LiYbO2 in No. 141 by r2SCAN -> E_hull 14 meV per atom, cohesive energy of the solid 5.23 eV/atom, density 7.35 g cm⁻³, heat of formation with spin-orbit effects included -2.944 eV/atom
Zn3BeS4(102) slab in No. 121, S termination above Zn3BeS2, from the bulk band edges by r2SCAN -> surface ionization energy 6.41 eV
Tl3U2VS6 in No. 12 by r2SCAN -> hole eff. mass (b direction) 0.49 m_0, hole effective mass at 20° from the normal to the bc plane 1.4 m_0, hole effective mass at 20° from the c axis 7.0 m_0
GeAsN3 in No. 4 by HSE06 -> lattice contribution to the a-axis thermal conductivity at 300 K (HSE06 + BTE) 47.23 W m⁻¹ K⁻¹, phononic thermal conductivity κph parallel to the crystallographic b axis at 300 K from the BTE at the HSE06 level 50.38 W m⁻¹ K⁻¹, c-axis κl at T = 300 K obtained by solving the BTE at the HSE06 level 43.83 W m⁻¹ K⁻¹, cutoff MFP giving half of the total lattice thermal conductivity at 300 K by the BTE with the HSE06 hybrid functional 226.8 nm, HSE06-BTE average κ_lat at 300 K with no isotope scattering 47.96 W m⁻¹ K⁻¹, relative contribution of four-phonon processes to the scattering of heat-carrying modes at 300 K, from the Boltzmann transport equation with HSE06 6.2 %
In3AlN2P2 in No. 8, on the lattice of In3AlN2As2 by optB88-vdW -> D(E) averaged from about 0.2 eV below to about 0.2 eV above EF 0.105 states/eV per atom
CsGeBi in No. 186 by GAM -> atomic volume 43.6 Å3/atom
Cu2S3(10-13) slab in No. 156 by r2SCAN -> specific surface energy 0.34 J m⁻²
Ca3Ni4B4N3 in No. 139 by r2SCAN (remark: metallic, and in good metals electrons carry most of the heat) -> ratio of bulk modulus to shear modulus 1.82, longitudinal sound velocity 7.49 km/s, sound velocity vT (shear mode) 4.22 km/s, average speed of sound 4.69 km/s, TD 626 K, theoretical minimum κL 1.8 W m⁻¹ K⁻¹
Y3Ga5ZrO14 in No. 150 by r2SCAN (remark: signs depend on the cell's orientation) -> d11 coefficient for second-harmonic generation -1.93 pm/V
CaMgGa4 in No. 187 by r2SCAN -> main component Vzz of the EFG tensor at Ca 0.62 ×10²¹ V/m², quadrupole asymmetry parameter for calcium 0.00, Ca NQCC (absolute value) 0.608 MHz, highest ν_NQR(Ca) 0.130 MHz, main component Vzz of the EFG tensor at Mg -0.07 ×10²¹ V/m², quadrupole asymmetry parameter for magnesium 0.00
SrAg2ZnGa in Imm2 by r2SCAN -> CIELAB lightness 89, CIELAB a* -2, b* coordinate in CIELAB colour space 3, CIELAB chroma C* 4
Mg3Hf2Ru in No. 123 by r2SCAN -> atomic volume 20.3 Å3/atom
Cr3MoSe8 in No. 6, at 300 K by r2SCAN+rVV10 -> median speed of heat-carrying phonons along the lowest-κ direction 1.3 km/s, τ_median of heat carriers along the axis of smallest κ 68 ps
Fm-3m CsF(110) on Cmc21 K2S3(100) by r2SCAN+rVV10 -> separation work 0.231 J m⁻², minimum distance across the interface d_min 2.50 angstrom, interface dipole -1.52 eV
Nd(S2O7)(HSO4) in No. 14 by r2SCAN -> electron effective mass at 14° from the normal to the ab plane 2.5 m_0, electron mass 14° off the a-axis 4.3 m_0, electron m* (∥ b) 4.9 m_0
Ba4Zr15N20 in No. 2 by r2SCAN -> E_f -1.72 eV/atom